Task: estimate the GGA-PBE result for tetragonal O6 Sn1 Sr2 Ti1 (P4/mmm).
Answer: volume of the unit cell (10 atoms) 130.7 Å³ and volume per atom 13.07 Å³

Q: What does GGA-PBEsol give for Ga2S3 (C2/m)?
A: The volume of the unit cell (20 atoms) is 382.5 Å³ and the volume per atom is 19.12 Å³.

Q: What does r²SCAN+rVV10 give for tetragonal Cd1 Rb1 Sb1 (P4/nmm)?
A: The volume of the unit cell (Z = 2) is 201.2 Å³.

Task: estimate the PET-MAD-S 1.6 (machine-learned potential) result for hexagonal As1 Cd1 (P63mc).
Answer: volume of the unit cell 107.9 Å³ and number of formula units Z 2

Task: estimate the r²SCANh result for tetragonal As32 Be1 Ga16 Mg7 Si8 (I-42m).
Answer: volume of the unit cell (128 atoms) 2903 Å³

Task: estimate the rSCAN result for cubic lithium zinc nitride (LiZnN) (F-43m).
Answer: volume of the unit cell 115.4 Å³, number of atoms in the cell 12 and volume per atom 9.617 Å³

Q: What does r²SCAN give for MnCoGe2 (Pmn21)?
A: The volume of the unit cell (Z = 2) is 112.6 Å³ and the volume per atom is 14.07 Å³.

Q: What does PET-OMAD-S (machine-learned potential) give for rhombohedral cesium lead tribromide (CsPbBr3) (R-3c)?
A: The volume of the unit cell (hexagonal axes, 30 atoms) is 1181 Å³ and the volume per atom is 39.38 Å³.

Q: What does PET-OMAD-S (machine-learned potential) give for PtZn2Au (P4/mmm)?
A: The volume of the unit cell (Z = 1) is 58.42 Å³ and the volume per atom is 14.61 Å³.

Task: estimate the HSE result for monoclinic Al1 Cs1 Te2 (C2/c).
Answer: volume of the unit cell (Z = 4) 685.6 Å³

Q: What does GGA-PBE give for CaC2-type barium dioxide?
A: The volume of the unit cell (6 atoms) is 101.7 Å³.

Q: What does GGA-PBE give for rhombohedral K1 La1 S1 Te1 (R3m)?
A: The volume of the unit cell (hexagonal axes) is 410.2 Å³, the number of atoms in the cell is 12 and the volume per atom is 34.18 Å³.